Simulation summary

1. BeZn2Cu3 (space group P-3m1): WC (remark: doubtful: it includes the strain energy of another functional's geometry) E_mix (ref. BeCu and ZnCu, both Pm-3m) 30.26 meV atom⁻¹